First-principles data

Q: What does r2SCAN give for Nb-1212 (Sr$_{2}$GdCu$_{2}$NbO$_{8}$) (I4/mcm, #140)?
A: The magnetic ordering temperature in the mean-field approximation is 411 K and the Curie–Weiss temperature is -13 K.

Q: What does r2SCAN give for Sc$_{2}$Ga (P6$_{3}$/mmc, #194)?
A: The magnetic ordering temperature in the mean-field approximation is 265 K, the Curie–Weiss temperature is 265 K and the total magnon bandwidth W$_{mag}$ is 290 meV.

Q: What does r2SCAN+U give for CuAs2O6 (C2/m)?
A: The magnetic ordering temperature in the mean-field approximation is 27 K, the Curie–Weiss temperature is -29 K, the total magnon bandwidth W$_{mag}$ is 14 meV, the maximum magnon propagation speed is 13 km/s and the magnon velocity (minimum) is 0.54 km/s.

Task: estimate the r2SCAN result for Sr$_{3}$Mn$_{2}$UO$_{9}$ (P-3m1, #164).
Answer: magnetic ordering temperature in the mean-field approximation 687 K, Curie–Weiss temperature 687 K and total magnon bandwidth W$_{mag}$ 178 meV

Q: What does r2SCAN+U give for AgCr$_{2}$O$_{6}$ (P-1, #2)?
A: The magnetic ordering temperature in the mean-field approximation is 28 K, the Curie–Weiss temperature is 28 K and the total magnon bandwidth W$_{mag}$ is 27 meV.

Task: estimate the r2SCAN result for Sr$_{2}$MnS$_{3}$ (Pnma, #62).
Answer: magnetic ordering temperature in the mean-field approximation 235 K, Curie–Weiss temperature -284 K and total magnon bandwidth W$_{mag}$ 27 meV

Task: estimate the r2SCAN result for La$_{5}$AuGe$_{2}$ (I4/mcm, #140).
Answer: magnetic ordering temperature in the mean-field approximation 32 K and Curie–Weiss temperature 28 K

Q: What does r2SCAN give for V2RhAu (P4/mmm) (remark: The state that began with all its spins parallel has lost its moments, and lies 62 meV per spin above this order in r2SCAN, which is far less than parallel spins do in the model. So its spins don't follow the model, and none of these values can be relied on)?
A: The magnetic ordering temperature in the mean-field approximation is 575 K, the Curie–Weiss temperature is -1190 K and the total magnon bandwidth W$_{mag}$ is 261 meV.

Q: What does r2SCAN give for Sr$_{3}$NiOs$_{2}$O$_{9}$ (P-3m1, #164)?
A: The magnetic ordering temperature in the mean-field approximation is 881 K.

Q: What does r2SCAN give for TaVPt$_{2}$ (Cmmm, #65) (remark: The state that began with all its spins parallel has lost its moments, and lies 92 meV per spin above this order in r2SCAN, which is far less than parallel spins do in the model. So its spins don't follow the model, and none of these values can be relied on)?
A: The magnetic ordering temperature in the mean-field approximation is 767 K, the Curie–Weiss temperature is -671 K and the total magnon bandwidth W$_{mag}$ is 283 meV.

Task: estimate the r2SCAN result for Mo$_{5}$CrSi$_{2}$ (P-4m2, #115).
Answer: magnetic ordering temperature in the mean-field approximation 253 K, Curie–Weiss temperature 253 K and total magnon bandwidth W$_{mag}$ 350 meV

Task: estimate the r2SCAN+U result for orthorhombic WCoO₃F₂ (Cmcm, no. 63).
Answer: magnetic ordering temperature in the mean-field approximation 18 K and Curie–Weiss temperature -20 K

Task: estimate the r2SCAN result for Ta$_{2}$Co$_{3}$Rh$_{3}$ (Pmmm, #47).
Answer: magnetic ordering temperature in the mean-field approximation 582 K, Curie–Weiss temperature 553 K and total magnon bandwidth W$_{mag}$ 490 meV

Task: estimate the r2SCAN result for Zr6FeSe2 (P-62m).
Answer: magnetic ordering temperature in the mean-field approximation 320 K, Curie–Weiss temperature 320 K and total magnon bandwidth W$_{mag}$ 292 meV

Task: estimate the r2SCAN result for Sc6MnIn2 (P-62m).
Answer: magnetic ordering temperature in the mean-field approximation 1040 K, Curie–Weiss temperature 1040 K and total magnon bandwidth W$_{mag}$ 254 meV

Task: estimate the r2SCAN result for Ti$_{4}$MnRu$_{3}$ (P4/mmm, #123).
Answer: magnetic ordering temperature in the mean-field approximation 1540 K and Curie–Weiss temperature 1530 K

Task: estimate the r2SCAN result for V$_{3}$Pd$_{2}$ (I4/mmm, #139) (remark: The state that began with all its spins parallel has lost its moments, and lies 16 meV per spin above this order in r2SCAN, which is far less than parallel spins do in the model. So its spins don't follow the model, and none of these values can be relied on).
Answer: magnetic ordering temperature in the mean-field approximation 764 K and total magnon bandwidth W$_{mag}$ 492 meV

Q: What does r2SCAN give for Sc$_{5}$RuIn$_{4}$ (P4/mmm, #123)?
A: The magnetic ordering temperature in the mean-field approximation is 288 K and the Curie–Weiss temperature is 229 K.

Task: estimate the r2SCAN+U result for sodium vanadium jarosite (NaV$_{3}$(SO$_{4}$)$_{2}$(OH)$_{6}$).
Answer: magnetic ordering temperature in the mean-field approximation 89 K and Curie–Weiss temperature 89 K
Measurements on it find a Curie-Weiss temperature of 53 K.